Task: estimate the r2SCAN+rVV10 shifted to the HSE06 gap result for KAgHgBr6 (space group P1).
Answer: calculated absorption edge offset above Eg 0.08 eV, absorption threshold for vertical transitions at α = 10 μm⁻¹ 2.70 eV, α_dir(589 nm) 0.00 per μm and ideal PCE at 0.5 μm absorber thickness (direct transitions only) 9.4 %

Q: What does r2SCAN shifted to the HSE06 gap give for In2Ra3O5Br2 (space group I4/mmm)?
A: The calculated absorption edge offset above Eg is 0.65 eV, the absorption threshold for vertical transitions at α = 10 μm⁻¹ is 4.45 eV, the α_dir(589 nm) is 0.00 per μm and the ideal PCE at 0.5 μm absorber thickness (direct transitions only) is 3.2 %.

Q: What does r2SCAN+rVV10 shifted to the HSE06 gap give for C16H7CuN9 (space group P-1)?
A: The calculated absorption edge offset above Eg is 0.01 eV, the absorption threshold for vertical transitions at α = 10 μm⁻¹ is 4.69 eV, the α_dir(589 nm) is 0.00 per μm and the ideal PCE at 0.5 μm absorber thickness (direct transitions only) is 7.1 %.

Task: estimate the r2SCAN shifted to the HSE06 gap result for IrAlBaO6 (space group P312).
Answer: calculated absorption edge offset above Eg 0.02 eV, absorption threshold for vertical transitions at α = 10 μm⁻¹ 1.30 eV, α_dir(589 nm) 5.0 per μm and ideal PCE at 0.5 μm absorber thickness (direct transitions only) 32.4 %

Q: What does r2SCAN shifted to the HSE06 gap give for ZnAgF5 (space group P-1)?
A: The calculated absorption edge offset above Eg is 0.23 eV, the absorption threshold for vertical transitions at α = 10 μm⁻¹ is 1.76 eV, the α_dir(589 nm) is 13 per μm and the ideal PCE at 0.5 μm absorber thickness (direct transitions only) is 24.7 %.

Q: What does r2SCAN+rVV10 shifted to the HSE06 gap give for InMg2AgSe4 (space group I-42m)?
A: The calculated absorption edge offset above Eg is 0.03 eV, the absorption threshold for vertical transitions at α = 10 μm⁻¹ is 3.29 eV, the α_dir(589 nm) is 0.00 per μm and the ideal PCE at 0.5 μm absorber thickness (direct transitions only) is 17.1 %.

Task: estimate the r2SCAN+rVV10 shifted to the HSE06 gap result for RbUSe2F (space group P21/m).
Answer: calculated absorption edge offset above Eg 0.09 eV, absorption threshold for vertical transitions at α = 10 μm⁻¹ 2.88 eV, α_dir(589 nm) 0.00 per μm and ideal PCE at 0.5 μm absorber thickness (direct transitions only) 10.3 %

Task: estimate the r2SCAN shifted to the HSE06 gap result for MnCaBaS3 (space group Pnma).
Answer: calculated absorption edge offset above Eg 0.51 eV, absorption threshold for vertical transitions at α = 10 μm⁻¹ 3.57 eV, α_dir(589 nm) 0.00 per μm and ideal PCE at 0.5 μm absorber thickness (direct transitions only) 2.9 %

Q: What does r2SCAN+rVV10 shifted to the HSE06 gap give for PdAgLiBr6 (space group P-31c)?
A: The calculated absorption edge offset above Eg is 0.14 eV, the absorption threshold for vertical transitions at α = 10 μm⁻¹ is 1.43 eV, the α_dir(589 nm) is 41 per μm and the ideal PCE at 0.5 μm absorber thickness (direct transitions only) is 29.0 %.

Q: What does r2SCAN+rVV10 shifted to the HSE06 gap give for Ba2Sr2BiSbO (space group I4mm)?
A: The calculated absorption edge offset above Eg is 0.02 eV, the absorption threshold for vertical transitions at α = 10 μm⁻¹ is 2.37 eV, the α_dir(589 nm) is 7.5 per μm and the ideal PCE at 0.5 μm absorber thickness (direct transitions only) is 30.3 %.

Task: estimate the r2SCAN shifted to the HSE06 gap result for Cr2Ag2AsS6 (space group C2/m).
Answer: calculated absorption edge offset above Eg 0.29 eV, absorption threshold for vertical transitions at α = 10 μm⁻¹ 2.24 eV, α_dir(589 nm) 6.1 per μm and ideal PCE at 0.5 μm absorber thickness (direct transitions only) 18.4 %

Q: What does r2SCAN+rVV10 shifted to the HSE06 gap give for HgCdCl2 (space group R-3m)?
A: The calculated absorption edge offset above Eg is 1.48 eV, the absorption threshold for vertical transitions at α = 10 μm⁻¹ is 3.46 eV, the α_dir(589 nm) is 0.00 per μm and the ideal PCE at 0.5 μm absorber thickness (direct transitions only) is 1.2 %.

Q: What does r2SCAN+U shifted to the HSE06 gap give for GaNiAtO6 (space group P-31c)?
A: The calculated absorption edge offset above Eg is 0.36 eV, the absorption threshold for vertical transitions at α = 10 μm⁻¹ is 2.76 eV, the α_dir(589 nm) is 0.00 per μm and the ideal PCE at 0.5 μm absorber thickness (direct transitions only) is 15.2 %.

Q: What does r2SCAN+rVV10 shifted to the HSE06 gap give for chlorothiodithiazyl chloride (space group P2_1)?
A: The calculated absorption edge offset above Eg is 0.31 eV, the absorption threshold for vertical transitions at α = 10 μm⁻¹ is 2.67 eV, the α_dir(589 nm) is 0.00 per μm and the ideal PCE at 0.5 μm absorber thickness (direct transitions only) is 8.9 %.

Q: What does r2SCAN+rVV10 shifted to the HSE06 gap give for BaGeS2 (space group P2_1/c)?
A: The calculated absorption edge offset above Eg is 0.09 eV, the absorption threshold for vertical transitions at α = 10 μm⁻¹ is 3.12 eV, the α_dir(589 nm) is 0.00 per μm and the ideal PCE at 0.5 μm absorber thickness (direct transitions only) is 8.5 %.

Task: estimate the r2SCAN shifted to the HSE06 gap result for OsAc6O12 (space group R-3).
Answer: calculated absorption edge offset above Eg 0.08 eV, absorption threshold for vertical transitions at α = 10 μm⁻¹ 1.61 eV, α_dir(589 nm) 0.00 per μm and ideal PCE at 0.5 μm absorber thickness (direct transitions only) 12.2 %